First-principles data

r²SCAN predicts that Au1 Ni1 Pd1 Ti1 in No. 119 has a Ti 3d orbital occupancy per atom of 2.8, an occupied Ti 3d band center relative to the Fermi level of -2.39 eV, a Ni 3d orbital occupancy per atom of 8.9, an occupied Ni 3d band center relative to the Fermi level of -1.60 eV, a Pd 4d orbital occupancy per atom of 9.3 and an occupied Pd 4d band center relative to the Fermi level of -3.57 eV.

r²SCAN predicts that F2 Gd1 S2 Y1 in No. 99 has a S 3p orbital occupancy per atom of 4.7, a barycentre of the filled part of the S 3p band referenced to the valence band edge E_v of -1.76 eV, a F 2p orbital occupancy per atom of 5.6 and a barycentre of the filled part of the F 2p band referenced to the valence band edge E_v of -5.74 eV.

r²SCAN gives ZrRh2 in Pnma a Zr 4d orbital occupancy per atom of 2.8, an occupied Zr 4d band center relative to the Fermi level of -2.96 eV, a Rh 4d orbital occupancy per atom of 8.3 and an occupied Rh 4d band center relative to the Fermi level of -2.56 eV.

r²SCAN predicts that Ti6TaZn5 in Immm has a Ti 3d orbital occupancy per atom of 3.1, an occupied Ti 3d band center relative to the Fermi level of -1.28 eV, a Ta 5d orbital occupancy per atom of 4.5, an occupied Ta 5d band center relative to the Fermi level of -1.30 eV, a Zn 3d orbital occupancy per atom of 9.9 and an occupied Zn 3d band center relative to the Fermi level of -7.11 eV.

r²SCAN+U gives O2 Sn1 V1 in No. 12 a Sn 5s orbital occupancy per atom of 1.5, an occupied Sn 5s band center relative to the Fermi level of -6.65 eV, a Sn 5p orbital occupancy per atom of 1.8, an occupied Sn 5p band center relative to the Fermi level of -4.65 eV, a V 3d orbital occupancy per atom of 3.1 and an occupied V 3d band center relative to the Fermi level of -2.87 eV.

r²SCAN predicts that In1 Ir3 Ti2 in No. 123 has a Ti 3d orbital occupancy per atom of 2.8, an occupied Ti 3d band center relative to the Fermi level of -3.16 eV, an Ir 5d orbital occupancy per atom of 8.0, an occupied Ir 5d band center relative to the Fermi level of -3.45 eV, an In 5s orbital occupancy per atom of 1.0 and an occupied In 5s band center relative to the Fermi level of -7.20 eV.

r²SCAN predicts that As2 Hg1 O7 Ra1 in No. 2 has an O 2p orbital occupancy per atom of 5.0 and a barycentre of the filled part of the O 2p band referenced to the valence band edge E_v of -2.68 eV.

r²SCAN gives Cu5 Fe1 Ga2 in No. 123 a Ga 4p orbital occupancy per atom of 2.9 and an occupied Ga 4p band center relative to the Fermi level of -3.94 eV.

r²SCAN+U+rVV10 gives MnTiF6·6H2O in R-3 a H 1s orbital occupancy per atom of 0.3, a barycentre of the filled part of the H 1s band referenced to the valence band edge E_v of -8.35 eV, a F 2p orbital occupancy per atom of 5.6 and a barycentre of the filled part of the F 2p band referenced to the valence band edge E_v of -4.85 eV.

r²SCAN gives Pd2Ag in C2/m a Pd 4d orbital occupancy per atom of 9.4, an occupied Pd 4d band center relative to the Fermi level of -2.10 eV, an Ag 4d orbital occupancy per atom of 9.8 and an occupied Ag 4d band center relative to the Fermi level of -4.15 eV.

r²SCAN predicts that Rh1 Si3 Th1 in No. 107 has a Th 6d orbital occupancy per atom of 2.8, an occupied Th 6d band center relative to the Fermi level of -3.78 eV, a Th 5f orbital occupancy per atom of 0.7, an occupied Th 5f band center relative to the Fermi level of -2.08 eV, a Rh 4d orbital occupancy per atom of 8.4 and an occupied Rh 4d band center relative to the Fermi level of -3.83 eV.

r²SCAN predicts that Na4ZnP6O18·6H2O in P-1 has an O 2p orbital occupancy per atom of 5.0 and a barycentre of the filled part of the O 2p band referenced to the valence band edge E_v of -2.81 eV.

r²SCAN predicts that As2 Cr1 Rh1 in No. 26 has a Cr 3d orbital occupancy per atom of 5.1, an occupied Cr 3d band center relative to the Fermi level of -2.37 eV, a Rh 4d orbital occupancy per atom of 8.3, an occupied Rh 4d band center relative to the Fermi level of -3.20 eV, an As 4s orbital occupancy per atom of 1.6 and an occupied As 4s band center relative to the Fermi level of -11.95 eV.

r²SCAN gives BaSrZn2In2 in P-3m1 a Ba 5p orbital occupancy per atom of 6.0, an occupied Ba 5p band center relative to the Fermi level of -14.04 eV, a Zn 3d orbital occupancy per atom of 10, an occupied Zn 3d band center relative to the Fermi level of -7.16 eV, an In 5s orbital occupancy per atom of 1.6 and an occupied In 5s band center relative to the Fermi level of -5.30 eV.

r²SCAN predicts that Cr2 F2 O1 Se2 Sr2 in No. 139 has a Cr 3d orbital occupancy per atom of 4.6, a barycentre of the filled part of the Cr 3d band referenced to the valence band edge E_v of -2.32 eV, an O 2p orbital occupancy per atom of 5.1, a barycentre of the filled part of the O 2p band referenced to the valence band edge E_v of -5.75 eV, a Se 4p orbital occupancy per atom of 5.1 and a barycentre of the filled part of the Se 4p band referenced to the valence band edge E_v of -3.68 eV.

r²SCAN gives Sr2TeO5 in Cmcm a Te 5s orbital occupancy per atom of 0.7, a barycentre of the filled part of the Te 5s band referenced to the valence band edge E_v of -8.92 eV, a Te 5p orbital occupancy per atom of 1.3, a barycentre of the filled part of the Te 5p band referenced to the valence band edge E_v of -4.73 eV, an O 2p orbital occupancy per atom of 5.1 and a barycentre of the filled part of the O 2p band referenced to the valence band edge E_v of -1.78 eV.

r²SCAN gives As1 Mg1 Ni1 in No. 62 a Ni 3d orbital occupancy per atom of 9.0, an occupied Ni 3d band center relative to the Fermi level of -2.08 eV, an As 4s orbital occupancy per atom of 1.7, an occupied As 4s band center relative to the Fermi level of -12.20 eV, an As 4p orbital occupancy per atom of 4.4 and an occupied As 4p band center relative to the Fermi level of -4.45 eV.

r²SCAN gives As2 Yb1 Zn2 in No. 164 an Yb 5d orbital occupancy per atom of 1.9, an Yb 4f orbital occupancy per atom of 13.9, an occupied Yb 4f band center relative to the Fermi level of -0.28 eV, a Zn 3d orbital occupancy per atom of 10, an occupied Zn 3d band center relative to the Fermi level of -8.35 eV and an As 4s orbital occupancy per atom of 1.6.

r²SCAN gives Ni4 Y11 Zn9 in No. 65 an Y 4d orbital occupancy per atom of 2.5, an occupied Y 4d band center relative to the Fermi level of -1.76 eV, a Ni 3d orbital occupancy per atom of 8.9, an occupied Ni 3d band center relative to the Fermi level of -1.96 eV, a Zn 3d orbital occupancy per atom of 9.9 and an occupied Zn 3d band center relative to the Fermi level of -7.08 eV.

r²SCAN gives Ir1 Te1 Y4 in No. 62 a Te 5p orbital occupancy per atom of 4.4 and an occupied Te 5p band center relative to the Fermi level of -4.26 eV.

r²SCAN+rVV10 gives USn2S5 in C2/c a U 6d orbital occupancy per atom of 2.8, a U 5f orbital occupancy per atom of 2.7, a barycentre of the filled part of the U 5f band referenced to the valence band edge E_v of -1.60 eV, a Sn 5s orbital occupancy per atom of 1.8, a barycentre of the filled part of the Sn 5s band referenced to the valence band edge E_v of -5.27 eV and a Sn 5p orbital occupancy per atom of 1.6.

r²SCAN gives Ce3 N5 P1 in No. 140 a Ce 5d orbital occupancy per atom of 1.4, a barycentre of the filled part of the Ce 5d band referenced to the valence band edge E_v of -3.97 eV, a Ce 4f orbital occupancy per atom of 1.1, a barycentre of the filled part of the Ce 4f band referenced to the valence band edge E_v of -1.00 eV, a P 3p orbital occupancy per atom of 1.1 and a barycentre of the filled part of the P 3p band referenced to the valence band edge E_v of -6.30 eV.

r²SCAN gives Ba3 Ho1 O9 Ru2 in No. 194 an O 2p orbital occupancy per atom of 5.0 and a barycentre of the filled part of the O 2p band referenced to the valence band edge E_v of -3.39 eV.

r²SCAN predicts that Co2 La3 Si3 in No. 11 has a La 5d orbital occupancy per atom of 2.3, an occupied La 5d band center relative to the Fermi level of -2.11 eV, a La 4f orbital occupancy per atom of 0.2, an occupied La 4f band center relative to the Fermi level of -1.48 eV, a Co 3d orbital occupancy per atom of 7.9 and an occupied Co 3d band center relative to the Fermi level of -1.86 eV.

r²SCAN+rVV10 gives Ca1 Ni2 Y1 in No. 160 an Y 4d orbital occupancy per atom of 2.1, an occupied Y 4d band center relative to the Fermi level of -2.05 eV, a Ni 3d orbital occupancy per atom of 8.9 and an occupied Ni 3d band center relative to the Fermi level of -2.25 eV.

r²SCAN predicts that Au2 C1 La8 Ru1 in No. 2 has a La 5d orbital occupancy per atom of 2.1, an occupied La 5d band center relative to the Fermi level of -1.51 eV, a La 4f orbital occupancy per atom of 0.2, an occupied La 4f band center relative to the Fermi level of -1.45 eV, a Ru 4d orbital occupancy per atom of 7.4 and an occupied Ru 4d band center relative to the Fermi level of -2.30 eV.

r²SCAN+U gives F8 Ni1 Sb2 in No. 15 a F 2p orbital occupancy per atom of 5.6 and a barycentre of the filled part of the F 2p band referenced to the valence band edge E_v of -3.22 eV.

r²SCAN+rVV10 gives C20H20F6O4PS12 in No. 2 a C 2p orbital occupancy per atom of 2.5, an occupied C 2p band center relative to the Fermi level of -6.65 eV, a H 1s orbital occupancy per atom of 0.6, an occupied H 1s band center relative to the Fermi level of -6.79 eV, a P 3p orbital occupancy per atom of 0.8 and an occupied P 3p band center relative to the Fermi level of -9.47 eV.

r²SCAN predicts that Pd2 Pt1 Zn4 in No. 65 has a Pd 4d orbital occupancy per atom of 9.6, an occupied Pd 4d band center relative to the Fermi level of -3.45 eV, a Pt 5d orbital occupancy per atom of 9.4, an occupied Pt 5d band center relative to the Fermi level of -3.34 eV, a Zn 3d orbital occupancy per atom of 10 and an occupied Zn 3d band center relative to the Fermi level of -7.41 eV.

r²SCAN gives Ir4 Sc3 Sn1 in No. 166 a Sn 5p orbital occupancy per atom of 2.8 and an occupied Sn 5p band center relative to the Fermi level of -4.82 eV.

r²SCAN gives Hf2AlGe3 in Amm2 a Hf 5d orbital occupancy per atom of 3.3, an occupied Hf 5d band center relative to the Fermi level of -2.70 eV, an Al 3p orbital occupancy per atom of 2.0, an occupied Al 3p band center relative to the Fermi level of -4.05 eV, a Ge 4s orbital occupancy per atom of 1.3 and an occupied Ge 4s band center relative to the Fermi level of -8.90 eV.

r²SCAN predicts that PrNiGe3 in Cmmm has a Pr 5d orbital occupancy per atom of 2.4, an occupied Pr 5d band center relative to the Fermi level of -2.69 eV, a Ni 3d orbital occupancy per atom of 8.9, an occupied Ni 3d band center relative to the Fermi level of -2.31 eV, a Ge 4s orbital occupancy per atom of 1.4 and an occupied Ge 4s band center relative to the Fermi level of -8.89 eV.